Calculated properties

## InAl$_2$N$_3$ (#156)
PET-OMat-S (machine-learned potential) results
unit cell volume (Z = 1): 74.09 Å³

## GdIn$_{17}$As$_6$Se$_{36}$ (#1)
r2SCAN+rVV10 results
unit cell volume: 1641 Å³
number of formula units Z: 1

## LaAuGe (#186)
PBE results
unit cell volume: 144.3 Å³
number of atoms in the cell: 6

## TiAl$_7$ (#225)
r²SCAN results
unit cell volume (32 atoms): 507.9 Å³

## PdGa (#221)
PBEsol results
unit cell volume (Z = 1): 28.75 Å³
volume per atom: 14.38 Å³

## C$_6$H$_{16}$Ga$_2$Cl$_4$N$_2$ (#2)
r2SCAN+D3(BJ) results
unit cell volume: 338.7 Å³
number of formula units Z: 1

## BaSrMg4In2Ga2 (Amm2)
r²SCAN results
unit cell volume (20 atoms): 538.9 Å³
volume per atom: 26.94 Å³

## Li$_2$SnSSe$_2$ (#44)
MS0 results
unit cell volume (Z = 2): 288.3 Å³
volume per atom: 24.02 Å³

## Hf$_3$SSe$_2$Te$_3$ (#156)
r2SCAN+rVV10 results
unit cell volume (9 atoms): 246.8 Å³

## zinc blende aluminum phosphide (#216)
OFR2 results
unit cell volume (8 atoms): 163.1 Å³
volume per atom: 20.38 Å³

## AuInSn (#216)
LAK results
unit cell volume (Z = 4): 315.1 Å³

## bronze-phase titanium dioxide
HSE06 results
unit cell volume (Z = 8): 282.5 Å³